Ag5ScSe4 (C2/m) was studied in r2SCAN meta-GGA, where its interband ε2 (3 eV) equals 8.9 and its interband ε2 (5 eV) equals 6.6. Within r2SCAN meta-GGA, La2RhGa4Sn2 (I4/mmm) is found to have an interband ε2 (3 eV) of 17 and an interband ε2 (5 eV) of 9.6.